Simulation summary

Compound & Space group & Case & Method & Result \\
\hline
WS2 on ZrSSe & - & - & r2SCAN+rVV10 with HSE06 band edges & electron barrier from the lower sheet into the upper 1.11 eV \\
Al0.5625Ga0.4375Sb/GaAs0.0625Sb0.9375 on GaSb(110) & - & - & HSE06 + SOC & electron barrier from the first layer into the second -0.499 eV; hole barrier from the first layer into the second -0.215 eV; calculated first layer's gap 1.20 eV; calculated second layer's gap 0.481 eV \\
Ca1 Sn1 Zn1 & P63mc, no. 186 & - & r²SCAN & permittivity at 633 nm (ε1) 37; permittivity at 633 nm (ε2) 30 \\
Ti5Si3(10-10) covered by BaPd(010) & - & - & r2SCAN+rVV10 & work of separation 1.67 J/m²; shortest distance across 2.56 Å; contact potential -1.61 eV \\
TaRh2Al & I4/mmm & - & SevenNet-l3i5 (machine-learned potential) & lowest optical phonon at the zone centre (negative if imaginary) 64.54 cm⁻¹ \\
Ba(110)/Hf-terminated SrHfO3(010) interface & - & - & r2SCAN+rVV10 & spacing 2.01 Å \\
Cr1 In2 S6 Sc1 & R3, no. 146 & - & r2SCAN and PBEsol+U & elastic constant (C15) -0.3 GPa \\
Ba1 O5 Pt1 Y2 & P4/mbm, no. 127 & at 600 K & r²SCAN & median free path (heat carriers) 3.2 nm; median speed (heat carriers) 2.6 km/s; median lifetime (heat carriers) 1.7 ps \\